DFT results

We ran r2SCAN+U on Na2CuCoF7 (C2/c) and found that its maximum altermagnetic spin splitting is 0.35 eV, its mean altermagnetic band splitting is 0.136 eV and its energy by which the lowest altermagnetic ordering is favored over its best non-AM competitor is 14.7 meV per magnetic atom.